Simulation summary

[DFT-LDA] Pd2Zn in I4/mmm, No. 139: heat of formation = -0.46 eV per atom
[r²SCAN] BaPt6B2 in P6/mmm, No. 191: heat of formation = -0.55 eV per atom